Computed values

KPuO2(AsO4) (space group P-1) was studied in DFT-HSE06, where its calculated min. direct gap equals 3.45 eV.
C17H19Co (space group P21, no. 4) was studied in DFT-HSE06, where its calculated min. direct gap equals 3.51 eV and its calculated Eg^SOC equals 3.48 eV.
NaPu2Br6 (space group R3, no. 146) was studied in DFT-HSE06, where its calculated min. direct gap equals 0.93 eV.
C5H8FNO2 (space group P212121) was studied in r²SCAN+rVV10, where its calculated min. direct gap equals 5.60 eV.
Within DFT-HSE06, Gd2NF3 (space group C2/m, no. 12) is found to have a calculated min. direct gap of 4.54 eV.
KCuAuBr6 (space group P1, no. 1) was studied in DFT-HSE06, where its calculated min. direct gap equals 1.91 eV and its calculated Eg^SOC equals 1.83 eV.
Within DFT-HSE06, PbB4O7 (space group Pmn21, no. 31) is found to have a calculated min. direct gap of 6.36 eV and a calculated Eg^SOC of 5.08 eV.
Within DFT-HSE06, NaGaNpO5 (space group C2/c) is found to have a calculated min. direct gap of 3.66 eV.
CsKPuBr6 (space group P-31c, no. 163) was studied in DFT-HSE06, where its calculated min. direct gap equals 2.28 eV.
Within DFT-HSE06, K2CoCl2F2 (space group C2/m, no. 12) is found to have a calculated min. direct gap of 4.78 eV.
Within DFT-HSE06, Sr2Ir(OH)8 (space group P21/c, no. 14) is found to have a calculated min. direct gap of 2.16 eV.
Within DFT-HSE06, Mg2H3F (space group Cmcm, no. 63) is found to have a calculated min. direct gap of 5.69 eV and a calculated Eg^SOC of 5.36 eV.
Within DFT-HSE06, Li3YBi2Se6 (space group C2/m, no. 12) is found to have a calculated min. direct gap of 2.52 eV, a calculated Eg^SOC of 1.59 eV and a calculated SOC-corrected minimum direct gap of 1.99 eV.
Within DFT-HSE06, marcasite LiO2 is found to have a calculated min. direct gap of 2.38 eV.
MoSeBr (space group F-43m, no. 216) was studied in DFT-HSE06, where its calculated min. direct gap equals 1.69 eV and its calculated Eg^SOC equals 1.62 eV.
Within DFT-HSE06, Ca3CdO4 (space group Pm-3m, no. 221) is found to have a calculated min. direct gap of 3.46 eV.
Ag2InF5 (space group Pnma, no. 62) was studied in DFT-HSE06, where its calculated min. direct gap equals 2.80 eV, its calculated Eg^SOC equals 2.70 eV and its calculated SOC-corrected minimum direct gap equals 2.70 eV.
C5H9N9 (space group P21/m, no. 11) was studied in DFT-HSE06, where its calculated min. direct gap equals 4.56 eV and its calculated Eg^SOC equals 4.37 eV.
Within DFT-HSE06, Li3Tb2YSe6 (space group C2/m, no. 12) (remark: 4f levels left out) is found to have a calculated min. direct gap of 2.93 eV.
Ba3MoO6 (space group P21/c, no. 14) was studied in DFT-HSE06, where its calculated min. direct gap equals 3.65 eV.
Within DFT-HSE06, Zn2MnTa2O8 (space group C2/c, no. 15) is found to have a calculated min. direct gap of 4.23 eV and a calculated Eg^SOC of 4.18 eV.
Within r²SCAN+rVV10, NaCuAl2Te4 (space group Pc, no. 7) is found to have a calculated min. direct gap of 1.76 eV.
Within DFT-HSE06, Nd2Mo4O15 (space group P-1) (remark: 4f levels left out) is found to have a calculated min. direct gap of 4.54 eV.
Within DFT-HSE06, Ba2SnBi2 (space group Cmc21, no. 36) is found to have a calculated min. direct gap of 0.60 eV and a calculated Eg^SOC of 0.00 eV.